First-principles data

crystal, symmetry, theory, cell volume V [Å³], number of atoms in the cell
HfZr₃CN₃, P3m1, SevenNet-l3i5 (machine-learned potential), 99.39, 8